According to HSE06, the (100) Ca2Pd2Ga surface in C2/c, #15 (14.3 Å slab) has a calculated band gap of 0.00 eV.